First-principles data

[r2SCAN] K2TaNbO6 (space group Imm2), -2% biaxial strain in the (010) plane: lowest optical phonon at the zone centre (negative if imaginary) = -184.3 cm⁻¹, long-wavelength refractive index (mean over directions) = 2.293 [experiment: KTa0.5Nb0.5O3 (alloy): refractive index 2.275 (film, at 488 nm)]